- Ru2CoPtSi8 (space group P4mm): DFT-PBE cell volume (12 atoms) 177.9 Å³
- MoCu₃ (space group Pm-3n, #223): DFT-r2SCAN cell volume (Z = 2) 107.0 Å³
- TlCa₂AsTe₄ (space group P2₁/m, #11): DFT-r2SCAN cell volume 516.5 Å³, number of atoms in the cell 16
- SnS (tin monosulfide) (space group P-6m2, #187): DFT (LDA) cell volume 44.80 Å³, number of formula units Z 1, volume per atom 22.40 Å³
- LiBO₂ (lithium metaborate) (space group P2₁/c, #14): r²SCANh cell volume 146.6 Å³, number of atoms in the cell 16
- Ti₂Cu₂WRu₃ (space group P4mm, #99): SevenNet-0 (machine-learned potential) cell volume 114.8 Å³, number of formula units Z 1, volume per atom 14.35 Å³
- SrMg₆In₂ (space group P4/mmm, #123): MACE-MPA-0 (machine-learned potential) cell volume (9 atoms) 233.9 Å³
- OsAs₄ (space group P2₁/c, #14): r²SCAN+rVV10 cell volume (10 atoms) 187.1 Å³
- NaTlHgCl₄ (space group P2₁/m, #11): r²SCAN+rVV10 cell volume 388.1 Å³, number of atoms in the cell 14
- ZrIrSn (space group P-62m, #189): DFT-HSE06 cell volume (9 atoms) 171.4 Å³, volume per atom 19.05 Å³
- MgAl₂Se₄ (space group Aem2, #39): MACE-MPA-0 (machine-learned potential) cell volume 731.4 Å³, number of formula units Z 4
- RbLiH₂Br₂Cl₂ (space group C2, #5): DFT-HSE06 cell volume (16 atoms) 431.4 Å³
- Zn₅SSe₂Te₂ (space group R3m, #160): revPBE cell volume (hexagonal axes) 776.1 Å³, number of formula units Z 3, volume per atom 25.87 Å³
- MgLa₂Hg₃ (space group P4/mmm, #123): PET-OMAD-S (machine-learned potential) cell volume 151.7 Å³, number of atoms in the cell 6, volume per atom 25.29 Å³
- Pb₂STe (space group R-3m, #166): PW91 cell volume (hexagonal axes) 368.9 Å³, number of atoms in the cell 12
- Ti₃CSb (space group Imma, #74): DFT-r2SCAN cell volume 302.8 Å³, number of formula units Z 4
- WAl₄ (space group Cm, #8): DFT-r2SCAN cell volume 475.5 Å³, number of formula units Z 6
- SbNO (space group P3₂, #145): PET-OMat-S+D3(BJ) (machine-learned potential) cell volume 143.1 Å³, number of atoms in the cell 9, volume per atom 15.90 Å³
- MoRu₄Al₃ (space group P4/mmm, #123): SCAN cell volume (8 atoms) 107.8 Å³
- rock-salt zirconium nitride (space group Fm-3m, #225): rev-vdW-DF2 cell volume (8 atoms) 96.00 Å³
- LiBiO₃ (lithium bismuthate) (space group R-3c, #167): DFT-PBE cell volume (hexagonal axes) 372.3 Å³, number of atoms in the cell 30
- La₄Se₃O₄ (space group Amm2, #38): OFR2 cell volume 450.4 Å³, number of formula units Z 2
- LaTaO₄ (lanthanum tantalate) (space group I4₁/a, #88): r²SCANh+SOC cell volume (24 atoms) 337.8 Å³, volume per atom 14.07 Å³
- Gd₃CuSiS₇ (space group P6₃, #173): DFT-r2SCAN cell volume 493.0 Å³, number of formula units Z 2